Simulation summary

crystal	symmetry	system	method	remark	result	experiment
CaPdIn<sub>2</sub>	Cmcm	-	r2SCAN	-	width of hyperbolic range 0.00 eV; mean interband ε2 from 800 to 2500 nm 28	-
Sr<sub>3</sub>MnSn<sub>2</sub>O<sub>9</sub>	P-3m1	-	r²SCAN+U	-	magnetic moment 0.00 μB per atom	-
MnP-type chromium(III) phosphide	-	non-spin-polarized	r2SCAN	-	formation energy -0.43 eV per atom	CrP (Pnma): formation enthalpy = -106.7 kJ/mol (298 K)
V7O12	R3c	-	r²SCAN+U	-	shear modulus 69 GPa; Young's modulus 182 GPa	-
Mg3PtIn	C2/m	-	r2SCAN	-	interband ε2 (3 eV) 10; interband ε2 (5 eV) 3.7	-
ordered LiTa<sub>0.25</sub>Nb<sub>0.75</sub>O<sub>3</sub>	R3	vacant O site, 9b site (0.01, 0.38, 0.47), under growth conditions most favorable to the defect	r²SCAN with HSE06 band edges	further charges may be stable	formation energy with Fermi level at valence band top (charge +2) -5.62 eV; formation energy with Fermi level at valence band top (charge +1) -1.54 eV; formation energy with Fermi level at valence band top (charge 0) 2.78 eV	-
Ti<sub>2</sub>V<sub>3</sub>Ru	P6<sub>3</sub>/mmc	-	r2SCAN	-	colour CIELAB (L*) 80; colour CIELAB (a*) 3; colour CIELAB (b*) 2; colour CIELAB (C*) 3	-
Sc-on-Al or Sc-on-Ga substitutional defect at the interface of Al<sub>0.5</sub>Ga<sub>0.5</sub>As on (001) GaAs	-	areal density 1.56 × 10¹⁴ cm⁻²	HSE06	-	energy relative to the main interface site (in place of Ga, in the interior of GaAs) 0.09 eV; energy relative to the main interface site (in place of Ga, in the second atomic layer of GaAs) 0.05 eV; energy relative to the main interface site (in place of Ga, in the first atomic layer of Al0.5Ga0.5As) 0.00 eV; energy relative to the main interface site (in place of Ga, in the interior of Al0.5Ga0.5As) -0.03 eV	-
Bi<sub>3</sub>Se<sub>2</sub>S<sub>2</sub>	C2/m	-	r2SCAN	-	root-mean-square Fermi velocity 5.17 10⁵ m/s; plasma frequency along a 2.04 eV; plasma frequency along b 4.35 eV; plasma frequency along c 1.61 eV	-
Y<sub>2</sub>Pd<sub>2</sub>O<sub>5</sub>	P4<sub>2</sub>/m	300 K	r2SCAN	-	cubic forces at classical thermal displacements percent of harmonic 16; four phonon percent of heat carrying phonons scattering 8; tunnelling percent of conductivity 6	-
CsCl-type ScPt	-	(211) face	r2SCAN	-	work function 3.41 eV	-
ZnY<sub>2</sub>GeN<sub>4</sub>	I-42m	-	LDA	without LO-TO splitting	highest zone-center phonon 673 cm⁻¹	-